Calculated properties

r2SCAN run on Ga1 La3 Si3 (Imm2) finished: magnetic moment per atom = 0.14 μ_B/atom
r2SCAN run on Fe31 Si12 (P321) finished: magnetic moment per atom = 1.73 μ_B/atom